Calculated properties

compound & space group & theory & remark & ΔE$_{f}$ [eV per atom] \\
\hline
TiPtCu2 & Cmcm & LDA & doubtful: it includes the strain energy of another functional's geometry & -0.4 \\
Ti-Co-Cu compound TiCo$_{4}$Cu & #216 & GGA-PBEsol & - & -0.1 \\
BiScTe3 & Pnma & r2SCAN+rVV10 & - & -0.8 \\
silver sodium lanthanum iodide (AgNa$_{2}$LaI$_{6}$) & #146 & SevenNet-l3i5+D3(BJ) (machine-learned potential) & - & -1.4 \\
Ti-W compound TiW$_{7}$ & #229 & r²SCAN & - & -0.1 \\
Al$_{3}$AsSe$_{2}$S & #8 & r2SCAN+rVV10 & - & -0.9 \\
YGe$_{3}$N$_{3}$ & #182 & r²SCAN & - & -0.4 \\
cesium terbium sulfide (CsTb$_{5}$S$_{8}$) & #12 & r2SCAN+rVV10 & - & -2.3 \\
iron fluoride (Fe$_{9}$F$_{31}$) & #146 & r2SCAN+U & - & -2.3 \\
Al3Ni4 & I4/mmm & HSE & - & -0.4 \\
iron tin telluride (Fe$_{3}$SnTe$_{2}$) & #194 & rVV10 & - & 0.1 \\
Y-Hf-Co compound YHf$_{2}$Co$_{9}$ & #166 & r²SCAN & - & -0.2 \\